First-principles data

At the r²SCAN level, Cu2WO4 [P-1] shows a unit cell volume (Z = 4) of 350.6 Å³.

According to r²SCAN, Al6GaSb4As3 [R3m, No. 160] has a conventional cell volume (hexagonal axes, 42 atoms) of 1113 Å³ and a volume per atom of 26.51 Å³.

At the GGA-PBEsol level, Ag2CaGe2 [I4/mmm, No. 139] shows a cell volume (10 atoms) of 198.5 Å³.

At the PET-MAD-S 1.6 (machine-learned potential) level, AgC2N3 [Pnma] shows a unit cell volume (24 atoms) of 351.1 Å³ and a volume per atom of 14.63 Å³.

At the GGA-PBEsol level, Al5PdCo4 [P4/mmm, No. 123] shows a unit cell volume (10 atoms) of 118.3 Å³ and a volume per atom of 11.83 Å³.

According to r²SCAN, MgCdTe2 [P3m1] has a cell volume V of 137.6 Å³, a number of formula units Z of 1 and a volume per atom of 34.39 Å³.

At the HSE level, CdZn2Ti3 [Cmmm, No. 65] (remark: doubtful) shows a conventional cell volume (12 atoms) of 200.1 Å³ and a volume per atom of 16.68 Å³.

According to revTPSS, CuBa2TeO6 [C2/m, No. 12] has a volume of the unit cell of 567.6 Å³ and a number of atoms in the cell of 40.

At the r²SCAN level, ZnLiSb [P4/nmm, No. 129] shows a conventional cell volume (Z = 2) of 125.1 Å³.

At the r²SCAN+rVV10 level, C12H12Br2CuN2 [C2/c, No. 15] shows a volume of the unit cell of 1210 Å³, a number of formula units Z of 4 and a volume per atom of 10.43 Å³.

According to HISS, InLa2SrN [P4/mmm, No. 123] has a unit cell volume of 138.2 Å³, a number of atoms in the cell of 5 and a volume per atom of 27.65 Å³.

According to r²SCAN+U, FeLaBaO4 [Pnma, No. 62] has a cell volume V of 420.3 Å³, a number of formula units Z of 4 and a volume per atom of 15.01 Å³.

At the r²SCAN level, RhHg7Cs8H8F48 [Cm, No. 8] shows a unit cell volume (Z = 2) of 2359 Å³.

At the r²SCAN level, ZnAg2SiTe4 [I-4, No. 82] shows a conventional cell volume (16 atoms) of 477.8 Å³.

According to PET-OMat-S (machine-learned potential), LaPt2Ge [Cmcm] has a unit cell volume of 334.4 Å³ and a number of atoms in the cell of 16.

According to r²SCAN, PaLaO4 [P4/mmm, No. 123] has a unit-cell volume of 84.12 Å³, a number of formula units Z of 1 and a volume per atom of 14.02 Å³.

At the PET-MAD-S 1.6 (machine-learned potential) level, In2NAs [R3m] shows a cell volume (hexagonal axes) of 257.3 Å³ and a number of atoms in the cell of 12.

According to SOGGA, Rh4Ti4Sb3As [P-43m, No. 215] has a volume of the unit cell of 215.1 Å³ and a number of formula units Z of 1.

According to r²SCAN, Nb5Ba2O9 [P4/mmm, No. 123] has a conventional cell volume of 213.9 Å³ and a number of atoms in the cell of 16.

At the r²SCAN+rVV10 level, PbSnO3 [Cmcm] shows a unit cell volume (Z = 4) of 277.1 Å³.

According to r²SCAN, TaGe [P3m1, No. 156] (remark: doubtful: it relaxed to a cell whose proportions differ from the given one's by over 8%) has a cell volume of 142.4 Å³ and a number of formula units Z of 4.

At the r²SCAN level, SiGe3 [P3m1, No. 156] shows a unit cell volume (8 atoms) of 176.2 Å³ and a volume per atom of 22.03 Å³.

At the r²SCAN level, SiGe7 [P-43m, No. 215] shows a cell volume of 180.1 Å³ and a number of formula units Z of 1.

At the PET-OMAD-S (machine-learned potential) level, cubic Laves phase LaAl2 [Fd-3m] shows a unit cell volume (24 atoms) of 517.2 Å³.

At the optB88-vdW level, HfO2 [C2/m] shows a cell volume V (24 atoms) of 352.8 Å³.

At the r²SCAN level, V3TaC4 [Pm-3m, No. 221] shows a unit cell volume of 76.72 Å³ and a number of formula units Z of 1.

According to r²SCAN+U, LiCrPO5H [P-1, No. 2] has a volume of the conventional unit cell of 170.6 Å³ and a number of atoms in the cell of 18.

According to GGA-PBE, CrFeLiF6 [P4_2nm, No. 102] has a unit cell volume of 206.6 Å³, a number of atoms in the cell of 18 and a volume per atom of 11.48 Å³.

At the r²SCAN level, Na2LuC2O6F [C2/c, No. 15] shows a conventional cell volume of 1165 Å³ and a number of atoms in the cell of 96.

At the MS-PBEl level, GaZnCoCu [F-43m, No. 216] shows a unit-cell volume of 199.8 Å³ and a number of atoms in the cell of 16.

According to r²SCAN+U+rVV10, VSnO2 [P2_1/c, No. 14] has a cell volume V (64 atoms) of 960.0 Å³.

According to revTPSS, IrPdGe [Pm, No. 6] has a unit cell volume (Z = 3) of 133.1 Å³.